First-principles data

monoclinic PdSb2S4 [P21/c, monoclinic] by r²SCAN+rVV10 => Pugh's ductility index (B/G) 2.04, v_l 3.39 km/s, shear sound velocity 1.84 km/s, mean acoustic wave velocity 2.06 km/s, θ_Debye 215 K, glass limit of κ_lat 0.48 W/(m K)
tetragonal CeIr2Si [I41/amd, tetragonal] by r2SCAN (remark: metallic, and in good metals electrons carry most of the heat) => Pugh's ductility index (B/G) 2.49, v_l 4.58 km/s, shear sound velocity 2.34 km/s, mean acoustic wave velocity 2.62 km/s, θ_Debye 296 K, glass limit of κ_lat 0.74 W/(m K)